DFT results

[r2SCAN+U] alpha-copper(II) orthovanadate (space group P1̄): largest atomic moment = 0.72 μB, magnetisation = 0.00 T, lead of parallel spins over the best other order = -5 meV per magnetic atom
[r2SCAN meta-GGA] Zn₃Ni₅ (space group Cmmm): largest atomic moment = 0.45 μB, magnetisation = 0.15 T, size of the spin polarisation at Fermi level = 52 %, lead of parallel spins over the best other order = 41 meV per magnetic atom